Computed values

Calculations on rhombohedral InGaAsBi in R3m, No. 160 with PBEsol yield a unit cell volume (hexagonal axes) of 1445 Å³ and a number of atoms in the cell of 48.